First-principles data

LaCu4Si3 (P4/mmm) was studied in DFT-r2SCAN, where its density of states at the Fermi level equals 0.35 per eV per atom.

Within r2SCAN+U, inverse spinel nickel cobaltite (Imma) is found to have an elastic stiffness constant C44 of 93.2 GPa, an elastic stiffness constant C55 of 95.4 GPa and an elastic stiffness constant C66 of -0.4 GPa.

ordered Sn0.375Si0.125Ge0.5 (R3m) was studied in DFT-r2SCAN, where its formation energy from the elements equals 0.12 eV/atom.

Zr6CN5 (P-31m) (on the lattice of Nb6CN5) was studied in DFT-PBEsol, where its phonon-limited in-plane resistivity ρ_ab at 300 K equals 16.98 micro-ohm cm, its c-axis electron-phonon resistivity at 300 K equals 8.681 micro-ohm cm, its electron-phonon coupling constant λ equals 0.361 and its electronic mean free path at T = 300 K equals 10.99 nm.

Li3Cl2At (Imm2) (-1.2% biaxial strain in the (001) plane) was studied in rev-vdW-DF2, where its volume equals 24.7 Å³ per atom.

Mobile electrons in SrBiO2I (Cmcm) was studied in r2SCAN + spin-orbit coupling, where its maximum PF/τ at 300 K equals 9.8 ×10¹⁰ W/(m K² s), its maximum PF/τ at 600 K equals 19 ×10¹⁰ W/(m K² s) and its maximum PF/τ at 900 K equals 27 ×10¹⁰ W/(m K² s).

Within HSE06 + spin-orbit coupling, mobile electrons in Mg2HgZnS4 (I-42m) is found to have a thermopower at 600 K for a doping level of 1e+18 cm⁻³ of -396 uV/K, a thermopower at 600 K for a doping level of 1e+19 cm⁻³ of -206 uV/K and a thermopower at 600 K for a doping level of 1e+20 cm⁻³ of -68 uV/K.

the Cd(0001)/MgCO3(10−14) (calcite type) interface was studied in r2SCAN+rVV10 with HSE06 band edges, where its barrier height Φ_Bn equals 2.31 eV.

Within PBEsol+DMFT, La2Rh4NiAs3 (P-4m2) is found to have a maximum PM-phase persistent d-shell moment of 0.301 Bohr magnetons, a max. d-shell μ_inst of 1.214 Bohr magnetons and a m*/m_band of 1.375.

Within HSE03, CaTi2In2Ga2 (Imm2) is found to have a calculated bandgap energy of 0.00 eV.

Within phonons at Γ and the response to a field (r2SCAN), SrAgTeF (P4/nmm) is found to have a static relative permittivity supplied to AMSET of 13.4 and an effective polar optical phonon energy ħω_po of 24 meV.

Within DFT-r2SCAN, CdZn2HgSeTe3 (Cm) is found to have a volume of 30.2 Å³ per atom.

AgMgBr4 (P-1) was studied in r2SCAN+rVV10, where its Ag–Br nearest-neighbor distance equals 2.61 Å and its Mg–Br nearest-neighbor distance equals 2.61 Å.

Within optB86b-vdW, dimanganese phosphide (Mn2P) (I4/mcm) (+2.4% shear strain between [001] and [110]) is found to have a mean density of states in a window of roughly ±0.2 eV centred on E_F of 1.211 states/eV per atom, an energy relative to the unstrained structure of 1.843 meV/atom and a τ of 2.244 GPa.

Within DFT-PBEsol, wurtzite beryllium telluride (P6_3mc) is found to have a lowest optical phonon frequency at Γ (imaginary shown as negative) of 65.27 cm-1, a directionally averaged lattice thermal conductivity κ_L at 300 K of 68.52 W/(m·K), a κ_ph(300 K) perpendicular to the c axis of 69.68 W/(m·K), a c-axis lattice thermal conductivity at 300 K of 66.21 W/(m·K) and a mean κ_lat of the monoisotopic crystal at T = 300 K of 133.5 W/(m·K).

Within PBEsol+DMFT, a (11-20) slab of iron (Fe) (P6/mmm) (9.5 Å film) is found to have a maximum PM-phase persistent d-shell moment of 1.603 Bohr magnetons, a max. d-shell μ_inst of 2.323 Bohr magnetons and a m*/m_band of 2.652.